{"formula": "Lu2FeCo3", "sg": "P4332, no. 212", "xc": "DFT-r2SCAN", "unit cell volume [Å³]": 359.5, "number of formula units Z": 4}
{"formula": "W3MoS8", "sg": "P-6m2, no. 187", "xc": "GFN1-xTB (tight binding)", "remark": "doubtful: it relaxed to a cell whose proportions differ from the given one's by over 8%", "unit cell volume [Å³]": 205.7, "number of formula units Z": 1, "volume per atom [Å³]": 17.14}
{"formula": "UOsB4", "sg": "Cmmm", "xc": "DFT-r2SCAN", "unit cell volume (Z = 4) [Å³]": 246.5}
{"formula": "AgBiSe2", "sg": "Pnma", "xc": "r2SCAN+rVV10", "unit cell volume [Å³]": 421.1, "number of atoms in the cell": 16}
{"formula": "RbFe2F7", "sg": "I4/mmm, no. 139", "xc": "r2SCAN+U", "unit cell volume [Å³]": 251.2, "number of atoms in the cell": 20}
{"formula": "Zr2HfTi3O2", "sg": "Imm2, no. 44", "xc": "DFT-PBEsol", "unit cell volume [Å³]": 240.8, "number of formula units Z": 2}
{"formula": "Fr2AgCl6", "sg": "Fm-3m, no. 225", "xc": "DFT-PBEsol", "unit cell volume (36 atoms) [Å³]": 1069}
{"formula": "HgCr2S4", "sg": "Fd-3m, no. 227", "xc": "DFT-PBEsol", "unit cell volume [Å³]": 1051, "number of formula units Z": 8}
{"formula": "BaSrMnSbO6", "sg": "F-43m, no. 216", "xc": "SevenNet-0 (machine-learned potential)", "unit cell volume [Å³]": 540.4, "number of atoms in the cell": 40}
{"formula": "Li2Fe(O2)(PO4)", "sg": "P21/m, no. 11", "xc": "r2SCAN+U", "unit cell volume [Å³]": 197.6, "number of formula units Z": 2}
{"formula": "HfCuSi", "sg": "Pnma, no. 62", "xc": "DFT-r2SCAN", "unit cell volume [Å³]": 179.8, "number of atoms in the cell": 12, "volume per atom [Å³]": 14.98}
{"formula": "HgTe", "sg": "F-43m", "xc": "r2SCAN+rVV10", "unit cell volume [Å³]": 277.9, "number of formula units Z": 4, "volume per atom [Å³]": 34.74}
{"formula": "LaLuO3", "sg": "P63/mmc", "xc": "SevenNet-0+D3(BJ) (machine-learned potential)", "unit cell volume (Z = 2) [Å³]": 160.0}
{"formula": "Sr4BaS5", "sg": "I4/mmm", "xc": "WC", "unit cell volume [Å³]": 559.7, "number of formula units Z": 2}
{"formula": "Y3Hf2ZrP6", "sg": "C2/m", "xc": "DFT-r2SCAN", "unit cell volume [Å³]": 484.3, "number of atoms in the cell": 24}
{"formula": "Sr2Pb4O4BrCl3", "sg": "P1, no. 1", "xc": "rev-vdW-DF2", "unit cell volume (14 atoms) [Å³]": 345.6, "volume per atom [Å³]": 24.68}
{"formula": "NaScIrH6", "sg": "F-43m, no. 216", "xc": "DFT-r2SCAN", "unit cell volume (Z = 4) [Å³]": 319.7}
{"formula": "TiO2-OI", "sg": "Pbca", "xc": "DFT-r2SCAN", "unit cell volume [Å³]": 230.2, "number of atoms in the cell": 24, "volume per atom [Å³]": 9.590}
{"formula": "Ti3In", "sg": "P4/mmm, no. 123", "xc": "DFT-HSE06", "unit cell volume [Å³]": 72.16, "number of formula units Z": 1, "volume per atom [Å³]": 18.04}
{"formula": "SrVSi2O7", "sg": "Cmcm, no. 63", "xc": "r2SCAN+U", "unit cell volume [Å³]": 545.2, "number of formula units Z": 4}
{"formula": "Mg15TiV4O20", "sg": "P21/m, no. 11", "xc": "r2SCAN+U", "unit cell volume (80 atoms) [Å³]": 763.2}
{"formula": "KLiH2O2", "sg": "P-4m2, no. 115", "xc": "MACE-MPA-0 (machine-learned potential)", "remark": "doubtful: it relaxed to a cell whose proportions differ from the given one's by over 8%", "unit cell volume (6 atoms) [Å³]": 82.72, "volume per atom [Å³]": 13.79}
{"formula": "Co4Pd3", "sg": "I4/mmm, no. 139", "xc": "DFT-r2SCAN", "unit cell volume [Å³]": 177.5, "number of formula units Z": 2}
{"formula": "Au", "sg": "Im-3m, no. 229", "xc": "DFT (LDA)", "remark": "doubtful", "unit cell volume (2 atoms) [Å³]": 33.45, "volume per atom [Å³]": 16.72}